- CaBi2HfO6 (#146): DFT-r2SCAN (remark: signs depend on the cell's orientation) Pockels tensor component r33 -12.5 pm/V, Pockels tensor component r13 -11.9 pm/V, Pockels tensor component r51 -10.6 pm/V, Pockels tensor component r22 -7.21 pm/V, Pockels tensor component r41 -4.06 pm/V, Pockels tensor component r11 -3.68 pm/V
- Rb3Bi2InS6 (#12): r²SCAN+rVV10 CBM effective mass 0.35 m0
- Ca8RhIn2 (C2/m): DFT-r2SCAN E_form -0.35 eV/atom
- SrLa7Cu4Sn4O24 (#6): DFT-r2SCAN density of states at the Fermi energy including spin-orbit interaction 0.19 per eV per atom
- MgNi2RhN (#123): DFT-r2SCAN plasma frequency 4.23 eV, root mean square (RMS) electron velocity on the Fermi surface 3.23 ×10⁵ m/s, ρλ 9.39 ×10⁻¹⁶ Ω m², lowest plasma frequency ωp 3.98 eV, maximum plasma energy ħω_p 4.69 eV, resistivity × MFP along the best axis 7.65 ×10⁻¹⁶ Ω m²
- ZrW2O8 (P-3m1), neutral O vacancy, site 2d at 1/3 2/3 0.63, O-rich: r²SCAN+rVV10 ΔEf without atomic relaxation 5.54 eV, Δμ_tot 0.0 μB
- V4WIr5 (#123): DFT-r2SCAN reflectance at 450 nm 63 %, reflectance at 550 nm 60 %, reflectance at 633 nm 57 %, reflectance at 650 nm 57 %
- TiNiRuPt (Pmmm): DFT-r2SCAN local magnetic moment on Ti -0.10 μB, local magnetic moment on Ni 0.38 μB, local magnetic moment on Ru 0.30 μB, local magnetic moment on Pt 0.10 μB
- Na2Li2NiF6 (#162): r²SCAN+U NN Li–F separation 2.01 Å, NN Ni–F separation 2.03 Å, NN Na–F separation 2.28 Å
- La7Te8 (Fm-3m), wavelength: 633, thickness: 10: r²SCAN+rVV10 smallest principal value of ħω_p 3.25 eV, second-highest principal plasma energy divided by the highest 1, R at 633 nm 17 %, −ε′/ε″ (633 nm) 0.00, CIE 1976 lightness (L*) 47, red–green coordinate a* 4
- AgAlSiTe4 (#82), neutral vacancy on the aluminum sublattice (V_Al), 35-atom cell, from the pure elements: DFT-r2SCAN E_f 2.97 eV
- GeSb2Se4 (#166), vacancy on the antimony sublattice (V_Sb), in the growth that favours it most: r²SCAN+rVV10 with HSE06 band edges (remark: Its formation energy is below zero at every Fermi level, so either the crystal takes up this defect in bulk, or a competing phase that would limit it isn't listed) formation energy (EF = Eg/2) -0.92 eV
- Immm K2PtS2(011) on P4mm BaTiO3(100): r²SCAN+rVV10 with HSE06 band edges valence band offset (K2PtS2 relative to BaTiO3) 2.44 eV, conduction band offset (K2PtS2 relative to BaTiO3) 1.56 eV
- Ti4Ge(PO4)6 (#146): r²SCAN+U V/N 13.1 Å³/atom
- Sr2Ir3PdGe4 (#115): DFT-r2SCAN unscreened intraband plasma energy 3.73 eV, smallest eigenvalue of the unscreened plasma frequency tensor 1.91 eV, energy of the lowest plasmon mode 15.13 eV, −ε′/ε″ (633 nm) 0.77, solar absorptance of an opaque sample 37 %, visible light transmission (VLT) through a 10 nm film 37 %
- Ba3Ag2 (#148): r²SCAN+rVV10 B0 17 GPa